With rigid-ion Morse (force field), we obtain for zirconium orthogermanate [C2/m] (remark: doubtful: it relaxed to a cell whose proportions differ from the given one's by over 8%) a unit cell volume (Z = 4) of 304.9 Å³. Calculations on Hf4In2CO [P-3m1] with r2SCAN+SOC yield a conventional cell volume (Z = 1) of 136.9 Å³ and a volume per atom of 17.12 Å³. Calculations on CaPt2GeSi [P4/nmm] with DFT (PBEsol) yield a volume of the conventional unit cell (10 atoms) of 178.2 Å³. With DFT (PBE), we obtain for Mg2DyCr3S8 [R-3m] a volume of the unit cell (hexagonal axes) of 852.6 Å³, a number of formula units Z of 3 and a volume per atom of 20.30 Å³. Calculations on MgHf2MnIr2Al2 [P-4m2] with DFT (r2SCAN) yield a volume of the unit cell (8 atoms) of 128.7 Å³. With DFT (r2SCAN), we obtain for Sn2SiO6 [C2/c] a cell volume of 618.5 Å³, a number of atoms in the cell of 36 and a volume per atom of 17.18 Å³. With WC, we obtain for HfRuIrAl [F-43m] a volume of the unit cell (16 atoms) of 242.8 Å³. Calculations on beta-vanadia [P2_1/m] with r2SCAN+D3(BJ) yield a unit cell volume of 156.4 Å³ and a number of atoms in the cell of 14. Calculations on Zr4InB2S [P-6m2] with DFT (LDA) yield a unit cell volume (Z = 1) of 138.0 Å³. Calculations on Li2PdTl [F-43m] with DFT (r2SCAN) yield a unit-cell volume (Z = 4) of 265.9 Å³ and a volume per atom of 16.62 Å³. Calculations on Ag2PtCuAl2 [C2] with DFT (r2SCAN) (remark: doubtful: the cells may differ in a second way, such as a distortion that only some of them made, so their differences needn't come from the stated change) yield a conventional cell volume (Z = 2) of 184.8 Å³. Calculations on rubidium dimolybdate [P-1] with DFT (r2SCAN) yield a unit-cell volume of 386.1 Å³ and a number of atoms in the cell of 22. With r2SCAN+U+rVV10, we obtain for Bi2NiO5 [P-1] a unit cell volume (64 atoms) of 812.2 Å³. With DFT (PBE), we obtain for Mg4SnSiO8 [F-43m] a unit-cell volume (56 atoms) of 599.7 Å³. With PBE+D3(BJ), we obtain for Sc3B5N8 [P3m1] a volume of the unit cell of 158.6 Å³ and a number of atoms in the cell of 16. Calculations on AlIn3Ga4Sb8 [Cm] with MACE-MPA-0 (machine-learned potential) yield a unit-cell volume of 1027 Å³, a number of formula units Z of 2 and a volume per atom of 32.09 Å³. With DFT (r2SCAN), we obtain for RhCu2Al3 [P4/mmm] a unit cell volume (6 atoms) of 78.26 Å³ and a volume per atom of 13.04 Å³. Calculations on Sc3Au2Rh [P4/mmm] with SevenNet-0 (machine-learned potential) yield a conventional cell volume (Z = 1) of 113.8 Å³. Calculations on C6H12CuN2O4 [P2_1/c] with r2SCAN+rVV10 yield a cell volume (50 atoms) of 398.5 Å³ and a volume per atom of 7.970 Å³. Calculations on ZrSnTe4 [P2/m] with PBE+D3(BJ) yield a cell volume (6 atoms) of 182.9 Å³. With r2SCAN+U+rVV10, we obtain for Mn2BrCl3 [C2/m] a unit cell volume of 577.0 Å³, a number of formula units Z of 4 and a volume per atom of 24.04 Å³. With rev-vdW-DF2, we obtain for YCl [R-3m] a volume of the unit cell (hexagonal axes) of 330.1 Å³ and a number of formula units Z of 6. With DFT (r2SCAN), we obtain for Y2Si2CN6 [Immm] a volume of the unit cell of 353.1 Å³, a number of formula units Z of 2 and a volume per atom of 16.05 Å³. With DFT (r2SCAN), we obtain for Rh5Cd2SiB2 [Pmmm] a volume of the conventional unit cell (Z = 1) of 131.6 Å³. With SevenNet-0 (machine-learned potential), we obtain for NiAgIn [P3m1] a volume of the conventional unit cell of 98.87 Å³ and a number of atoms in the cell of 6. With DFT (r2SCAN), we obtain for LiIrSe2 [P-3m1] a unit cell volume (Z = 1) of 72.53 Å³. With DFT (PBEsol), we obtain for BaSrRu2O6 [Fm-3m] a unit cell volume of 491.1 Å³, a number of atoms in the cell of 40 and a volume per atom of 12.28 Å³. With DFT (PBE), we obtain for HfTa2TiSi4 [Pmm2] a volume of the conventional unit cell of 130.5 Å³ and a number of formula units Z of 1. With DFT (PBEsol), we obtain for K2MoF6 [P-3m1] a volume of the unit cell (9 atoms) of 134.9 Å³ and a volume per atom of 14.99 Å³. Calculations on La3NiIr2Zn3 [P-62m] with PET-OMat-S (machine-learned potential) yield a unit cell volume (9 atoms) of 187.9 Å³ and a volume per atom of 20.88 Å³. With r2SCAN+U, we obtain for Cu2Ti3O7 [P-1] a cell volume V (24 atoms) of 295.7 Å³. Calculations on Sc4Sb2PSe [P4/mmm] with HISS yield a unit cell volume of 179.0 Å³ and a number of atoms in the cell of 8.